Calculated properties

Ca2VO3(AsO4) [Cm], electrons
functional: r2SCAN + spin-orbit coupling
remark: The electrons are so heavy that they may hop rather than move in bands, which the calculation assumes
highest power factor over relaxation time (300 K): 12 ×10¹⁰ W/(m K² s)
highest power factor over relaxation time (600 K): 11 ×10¹⁰ W/(m K² s)
highest power factor over relaxation time (900 K): 9.2 ×10¹⁰ W/(m K² s)

La2YSbO7 [Imma], holes
functional: r2SCAN + spin-orbit coupling
highest power factor over relaxation time (300 K): 6.4 ×10¹⁰ W/(m K² s)
highest power factor over relaxation time (600 K): 13 ×10¹⁰ W/(m K² s)
highest power factor over relaxation time (900 K): 16 ×10¹⁰ W/(m K² s)

hexagonal Sr$_4$Nb$_2$O$_9$ [P6$_3$/m, no. 176], holes
functional: HSE06 + spin-orbit coupling
highest power factor over relaxation time (300 K): 14 ×10¹⁰ W/(m K² s)
highest power factor over relaxation time (600 K): 14 ×10¹⁰ W/(m K² s)
highest power factor over relaxation time (900 K): 14 ×10¹⁰ W/(m K² s)

orthorhombic CuSnIrS$_4$ [Imma, no. 74], electrons
functional: HSE06 + spin-orbit coupling
highest power factor over relaxation time (300 K): 2.8 ×10¹⁰ W/(m K² s)
highest power factor over relaxation time (600 K): 10 ×10¹⁰ W/(m K² s)
highest power factor over relaxation time (900 K): 25 ×10¹⁰ W/(m K² s)

triclinic BaAu$_2$SiSe$_3$S [P1, no. 1], holes
functional: HSE06 + spin-orbit coupling
highest power factor over relaxation time (300 K): 3.3 ×10¹⁰ W/(m K² s)
highest power factor over relaxation time (600 K): 8.6 ×10¹⁰ W/(m K² s)
highest power factor over relaxation time (900 K): 14 ×10¹⁰ W/(m K² s)

orthorhombic Ga$_4$SnO$_7$ [Pmn2$_1$, no. 31], electrons
functional: HSE06 + spin-orbit coupling
highest power factor over relaxation time (300 K): 3.7 ×10¹⁰ W/(m K² s)
highest power factor over relaxation time (600 K): 9.4 ×10¹⁰ W/(m K² s)
highest power factor over relaxation time (900 K): 16 ×10¹⁰ W/(m K² s)

tetragonal Ag$_3$Hg$_2$In$_3$Te$_8$ [P-4, no. 81], holes
functional: HSE06 + spin-orbit coupling
highest power factor over relaxation time (300 K): 4.9 ×10¹⁰ W/(m K² s)
highest power factor over relaxation time (600 K): 14 ×10¹⁰ W/(m K² s)
highest power factor over relaxation time (900 K): 24 ×10¹⁰ W/(m K² s)

orthorhombic SrCa(CO$_3$)$_2$ [Pmc2$_1$, no. 26], electrons
functional: HSE06 + spin-orbit coupling
highest power factor over relaxation time (300 K): 4.5 ×10¹⁰ W/(m K² s)
highest power factor over relaxation time (600 K): 13 ×10¹⁰ W/(m K² s)
highest power factor over relaxation time (900 K): 20 ×10¹⁰ W/(m K² s)

hexagonal NdCdGa [P-62m, no. 189], electrons
functional: DFT-HSE06
highest power factor over relaxation time (300 K): 1.3 ×10¹⁰ W/(m K² s)
highest power factor over relaxation time (600 K): 6.0 ×10¹⁰ W/(m K² s)
highest power factor over relaxation time (900 K): 12 ×10¹⁰ W/(m K² s)

hexagonal Dy(OH)$_3$, holes
functional: r2SCAN + spin-orbit coupling
highest power factor over relaxation time (300 K): 5.0 ×10¹⁰ W/(m K² s)
highest power factor over relaxation time (600 K): 17 ×10¹⁰ W/(m K² s)
highest power factor over relaxation time (900 K): 27 ×10¹⁰ W/(m K² s)

monoclinic Y(SeO$_4$)F [C2/m, no. 12], holes
functional: r2SCAN + spin-orbit coupling
remark: The holes are so heavy that they may hop rather than move in bands, which the calculation assumes
highest power factor over relaxation time (300 K): 11 ×10¹⁰ W/(m K² s)
highest power factor over relaxation time (600 K): 11 ×10¹⁰ W/(m K² s)
highest power factor over relaxation time (900 K): 12 ×10¹⁰ W/(m K² s)

stannite Cu2ZnGeSe4 [I-42m], electrons
functional: HSE06 + spin-orbit coupling
highest power factor over relaxation time (300 K): 3.8 ×10¹⁰ W/(m K² s)
highest power factor over relaxation time (600 K): 12 ×10¹⁰ W/(m K² s)
highest power factor over relaxation time (900 K): 23 ×10¹⁰ W/(m K² s)

tetragonal AgBiCr$_2$O$_8$ [I-4, no. 82], electrons
functional: HSE06 + spin-orbit coupling
highest power factor over relaxation time (300 K): 16 ×10¹⁰ W/(m K² s)
highest power factor over relaxation time (600 K): 31 ×10¹⁰ W/(m K² s)
highest power factor over relaxation time (900 K): 37 ×10¹⁰ W/(m K² s)

half-Heusler ThNiSn, holes
functional: HSE06 + spin-orbit coupling
highest power factor over relaxation time (300 K): 10 ×10¹⁰ W/(m K² s)
highest power factor over relaxation time (600 K): 34 ×10¹⁰ W/(m K² s)
highest power factor over relaxation time (900 K): 62 ×10¹⁰ W/(m K² s)

tetragonal ScSnNbO$_6$ [P4$_2$nm, no. 102], electrons
functional: HSE06 + spin-orbit coupling
highest power factor over relaxation time (300 K): 5.4 ×10¹⁰ W/(m K² s)
highest power factor over relaxation time (600 K): 15 ×10¹⁰ W/(m K² s)
highest power factor over relaxation time (900 K): 24 ×10¹⁰ W/(m K² s)

triclinic BaCu$_2$SnSeS$_3$ [P1, no. 1], holes
functional: HSE06 + spin-orbit coupling
highest power factor over relaxation time (300 K): 10 ×10¹⁰ W/(m K² s)
highest power factor over relaxation time (600 K): 27 ×10¹⁰ W/(m K² s)
highest power factor over relaxation time (900 K): 40 ×10¹⁰ W/(m K² s)

Tl3VO4 [Imm2], electrons
functional: r2SCAN + spin-orbit coupling
highest power factor over relaxation time (300 K): 29 ×10¹⁰ W/(m K² s)
highest power factor over relaxation time (600 K): 42 ×10¹⁰ W/(m K² s)
highest power factor over relaxation time (900 K): 44 ×10¹⁰ W/(m K² s)

trigonal Sr$_2$MgH$_6$ [P-3m1, no. 164], electrons
functional: HSE06 + spin-orbit coupling
highest power factor over relaxation time (300 K): 19 ×10¹⁰ W/(m K² s)
highest power factor over relaxation time (600 K): 53 ×10¹⁰ W/(m K² s)
highest power factor over relaxation time (900 K): 92 ×10¹⁰ W/(m K² s)

tetragonal La$_3$Ta$_2$N$_5$Se$_2$ [I4/mmm, no. 139], electrons
functional: r2SCAN + spin-orbit coupling
remark: The undoped crystal's own electrons and holes change the coefficient by 10 μV/K or more up to 10¹⁸ per cm³ at 600 K and up to 10¹⁹ at 900 K, and the second set's often at heavier doping and lower temperature too. Those values hang on the gap, and on giving electrons and holes the same relaxation time. r2SCAN usually makes a gap too narrow. HSE06 gives these bands a gap of 0.72 eV
highest power factor over relaxation time (with a coefficient of at least 100 microvolt per K, 600 K): 8.0 ×10¹⁰ W/(m K² s)
highest power factor over relaxation time (with a coefficient of at least 100 microvolt per K, 900 K): 12 ×10¹⁰ W/(m K² s)

rhombohedral Y$_3$IrO$_6$ [R-3, no. 148], holes
functional: HSE06 + spin-orbit coupling
remark: The holes are so heavy that they may hop rather than move in bands, which the calculation assumes
highest power factor over relaxation time (300 K): 0.34 ×10¹⁰ W/(m K² s)
highest power factor over relaxation time (600 K): 0.17 ×10¹⁰ W/(m K² s)
highest power factor over relaxation time (900 K): 0.12 ×10¹⁰ W/(m K² s)

matsubaraite (Sr$_4$Ti$_5$Si$_4$O$_{22}$) [C2/m, no. 12], holes
functional: HSE06 + spin-orbit coupling
remark: The holes are so heavy that they may hop rather than move in bands, which the calculation assumes
highest power factor over relaxation time (300 K): 4.4 ×10¹⁰ W/(m K² s)
highest power factor over relaxation time (600 K): 4.5 ×10¹⁰ W/(m K² s)
highest power factor over relaxation time (900 K): 4.9 ×10¹⁰ W/(m K² s)

AuInS [P21/c], holes
functional: r2SCAN + spin-orbit coupling
remark: The undoped crystal's own electrons and holes change the coefficient by 10 μV/K or more up to 10¹⁸ per cm³ at 900 K, and the second set's often at heavier doping and lower temperature too. Those values hang on the gap, and on giving electrons and holes the same relaxation time. r2SCAN usually makes a gap too narrow. HSE06 gives these bands a gap of 1.37 eV
highest power factor over relaxation time (with a coefficient of at least 100 microvolt per K, 300 K): 19 ×10¹⁰ W/(m K² s)

tetragonal C$_{16}$H$_{24}$AgKN$_4$O$_{12}$ [I4/m, no. 87], electrons
functional: HSE06 + spin-orbit coupling
remark: The electrons are so heavy that they may hop rather than move in bands, which the calculation assumes
highest power factor over relaxation time (300 K): 0.057 ×10¹⁰ W/(m K² s)
highest power factor over relaxation time (600 K): 0.029 ×10¹⁰ W/(m K² s)
highest power factor over relaxation time (900 K): 0.019 ×10¹⁰ W/(m K² s)

Dion–Jacobson RbSr$_2$Nb$_3$O$_{10}$, electrons
functional: r2SCAN + spin-orbit coupling
highest power factor over relaxation time (with a coefficient of at least 100 microvolt per K, 900 K): 11 ×10¹⁰ W/(m K² s)

beta-HfB$_2$O$_5$, holes
functional: HSE06 + spin-orbit coupling
highest power factor over relaxation time (300 K): 14 ×10¹⁰ W/(m K² s)
highest power factor over relaxation time (600 K): 18 ×10¹⁰ W/(m K² s)
highest power factor over relaxation time (900 K): 18 ×10¹⁰ W/(m K² s)

triclinic YPSe$_4$ [P-1, no. 2], electrons
functional: r2SCAN + spin-orbit coupling
highest power factor over relaxation time (300 K): 7.5 ×10¹⁰ W/(m K² s)
highest power factor over relaxation time (600 K): 17 ×10¹⁰ W/(m K² s)
highest power factor over relaxation time (900 K): 26 ×10¹⁰ W/(m K² s)

BaSr2S3 [P-3m1], holes
functional: HSE06 + spin-orbit coupling
highest power factor over relaxation time (300 K): 11 ×10¹⁰ W/(m K² s)
highest power factor over relaxation time (900 K): 55 ×10¹⁰ W/(m K² s)

orthorhombic ZnBeS$_2$ [Pmn2$_1$, no. 31], electrons
functional: r2SCAN + spin-orbit coupling
highest power factor over relaxation time (300 K): 6.4 ×10¹⁰ W/(m K² s)
highest power factor over relaxation time (600 K): 21 ×10¹⁰ W/(m K² s)
highest power factor over relaxation time (900 K): 42 ×10¹⁰ W/(m K² s)

Na2PdSe2 [Cmc21], holes
functional: r2SCAN + spin-orbit coupling
remark: The undoped crystal's own electrons and holes change the coefficient by 10 μV/K or more up to 10¹⁹ per cm³ at 900 K, and the second set's often at heavier doping and lower temperature too. Those values, of which some even have their sign reversed, hang on the gap, and on giving electrons and holes the same relaxation time. r2SCAN usually makes a gap too narrow. HSE06 gives these bands a gap of 1.54 eV
highest power factor over relaxation time (with a coefficient of at least 100 microvolt per K, 300 K): 10 ×10¹⁰ W/(m K² s)

cubic NaCaIrH$_6$ [F-43m, no. 216], electrons
functional: HSE06 + spin-orbit coupling
highest power factor over relaxation time (300 K): 9.0 ×10¹⁰ W/(m K² s)
highest power factor over relaxation time (600 K): 25 ×10¹⁰ W/(m K² s)
highest power factor over relaxation time (900 K): 44 ×10¹⁰ W/(m K² s)

monoclinic Hg$_2$Ge$_2$AsP$_3$ [C2, no. 5], holes
functional: r2SCAN + spin-orbit coupling
remark: The undoped crystal's own electrons and holes change the coefficient by 10 μV/K or more up to 10¹⁸ per cm³ at 300 K, up to 10¹⁹ at 600 K and up to 10¹⁹ at 900 K, and the second set's often at heavier doping and lower temperature too. Those values, of which some even have their sign reversed, hang on the gap, and on giving electrons and holes the same relaxation time. r2SCAN usually makes a gap too narrow. HSE06 gives these bands a gap of 0.49 eV
highest power factor over relaxation time (with a coefficient of at least 100 microvolt per K, 300 K): 5.5 ×10¹⁰ W/(m K² s)
highest power factor over relaxation time (with a coefficient of at least 100 microvolt per K, 600 K): 28 ×10¹⁰ W/(m K² s)

BaGaTaO5 [C2/c], electrons
functional: r2SCAN + spin-orbit coupling
highest power factor over relaxation time (300 K): 6.4 ×10¹⁰ W/(m K² s)
highest power factor over relaxation time (600 K): 17 ×10¹⁰ W/(m K² s)
highest power factor over relaxation time (900 K): 28 ×10¹⁰ W/(m K² s)